Simulation summary

1. Hf3Zr9O4(01-15) slab in R32: DFT (r2SCAN) work function 3.3 eV
2. Sr2Ru7O18(001) slab in P-1, top layer O, then Ru: DFT (r2SCAN) work function 5.6 eV
3. Hf5Si4(110) slab in P4_12_12, top layer Hf5Si4, then 2 Si: DFT (r2SCAN) work function 4.4 eV
4. InTe in Fm-3m, (110) surface, ending in InTe over InTe: r²SCAN+rVV10 work function 4.4 eV
5. double perovskite Sr2LuIrO6(010) slab, top layer O, then O and Sr: DFT (r2SCAN) work function 4.8 eV
6. MgSn2Sb2(01-18) slab in R-3m: r²SCAN+rVV10 work function 4.3 eV
7. Th2Te5 in Cmcm, (010) surface: r²SCAN+D4 work function 4.6 eV
8. UNiAl in P-62m, (10-10) surface, ending in Al over Ni: DFT (r2SCAN) work function 4.0 eV